DFT results

* CuInI4(001) surface in I-4: r2SCAN+rVV10 surface energy γ 0.24 J/m²
* CdMoTe2 in Cm: r2SCAN+rVV10 volumetric mass density 6.33 g/cm³, energy relative to the most stable decomposition products 57 meV per atom, atomisation energy per atom 3.41 eV atom⁻¹, density of states at the Fermi level 0.27 per eV per atom
* glassy Se0.63Ge0.2Si0.12As0.05: r2SCAN+rVV10 (remark: a learned potential made the glass) harmonic vibrational heat capacity per unit mass at 100 K 0.221 J/(g K), harmonic vibrational heat capacity per unit mass at 150 K 0.270 J/(g K), harmonic vibrational heat capacity per unit mass at 200 K 0.297 J/(g K), harmonic vibrational heat capacity per unit mass at 250 K 0.313 J/(g K), harmonic vibrational heat capacity per unit mass at 300 K 0.323 J/(g K), harmonic vibrational heat capacity per unit mass at 400 K 0.334 J/(g K)
* Rb4Ag2SbAs in Amm2: r2SCAN+rVV10 bulk modulus 20.0 GPa
* Ba3ZnO4 in R-3c: r2SCAN + SOC electronic band gap at the r2SCAN+SOC level 2.51 eV
* Ti2SnC MAX phase: r²SCAN width of the hyperbolic energy window 0.00 eV, CIELAB chroma C*_ab 2, L* value 74.6, CIELAB red–green component -2, b* 0.0, smallest principal plasma frequency ħω_p 3.27 eV
* Mo3NiRh4 in I4/mmm: r²SCAN mean atomic volume 13.9 Å^3/atom
* ScGa2InO6 in C2/c: r²SCAN (remark: doubtful) directionally averaged hole effective mass (harmonic mean) 2.670 m0
* Sr3CoNbO7 in I41cd: r2SCAN+U mean atomic volume 13.5 Å^3/atom
* Al3GaO4 in C2: GGA-PBEsol mean clamped-ion dielectric constant 4.560, direction-averaged n(0) 2.135
* HfPd14Cu in P4/mmm: r²SCAN CIE L* 83, redness (a*) 3, CIE 1976 b* coordinate 6, CIE 1976 a,b chroma 6
* BaLa2Sb2 in P4/mbm: r2SCAN+rVV10 principal component of the electric field gradient at the antimony site -4.45 ×10²¹ V/m²